Simulation summary

RbLaCuO3 in C2/m / r2SCAN+U / E above hull: 0.0 meV atom⁻¹ / mass density: 5.68 g cm⁻³
Na2InCrS4 in No. 10 / r2SCAN / E above hull: 26 meV atom⁻¹ / E_coh per atom: 3.64 eV atom⁻¹ / mass density: 3.63 g cm⁻³
Ca2BiAlO6 in No. 14 / r2SCAN / E above hull: 16 meV atom⁻¹ / E_coh per atom: 5.22 eV atom⁻¹ / mass density: 5.84 g cm⁻³ / formation enthalpy with spin-orbit coupling: -2.460 eV atom⁻¹
Ga3AlBr6 in Cmc21 / r2SCAN+rVV10 / E above hull: 90 meV atom⁻¹ / E_coh per atom: 2.96 eV atom⁻¹ / mass density: 3.72 g cm⁻³
Fr2MnCl5 in No. 107 / r2SCAN+U+rVV10 / E above hull: 23 meV atom⁻¹ / mass density: 4.12 g cm⁻³ / formation enthalpy with spin-orbit coupling: -1.803 eV atom⁻¹
ZrO(SO4) in C2/c / r2SCAN / E above hull: 15 meV atom⁻¹ / E_coh per atom: 5.66 eV atom⁻¹ / mass density: 3.49 g cm⁻³
NaGeSbO5 in Pna21 / r2SCAN / E above hull: 37 meV atom⁻¹ / E_coh per atom: 4.49 eV atom⁻¹ / mass density: 4.39 g cm⁻³ / formation enthalpy with spin-orbit coupling: -1.775 eV atom⁻¹
Cs2Rb3Br5 in C2/m / r2SCAN+rVV10 / E above hull: 54 meV atom⁻¹ / E_coh per atom: 3.11 eV atom⁻¹ / mass density: 3.55 g cm⁻³
Fr2O (francium oxide) in No. 166 / r2SCAN+rVV10 / E above hull: 0.0 meV atom⁻¹ / mass density: 7.40 g cm⁻³ / formation enthalpy with spin-orbit coupling: -1.169 eV atom⁻¹
FrVOF3 in No. 55 / r2SCAN+U / E above hull: 0.0 meV atom⁻¹ / mass density: 5.37 g cm⁻³ / formation enthalpy with spin-orbit coupling: -2.976 eV atom⁻¹
BaGa2O(BO3)2 in No. 155 / r2SCAN / E above hull: 55 meV atom⁻¹ / E_coh per atom: 5.85 eV atom⁻¹ / mass density: 3.63 g cm⁻³
Ac3Al2RhO9 in No. 164 / r2SCAN / E above hull: 3 meV atom⁻¹ / E_coh per atom: 6.43 eV atom⁻¹ / mass density: 9.12 g cm⁻³ / formation enthalpy with spin-orbit coupling: -3.176 eV atom⁻¹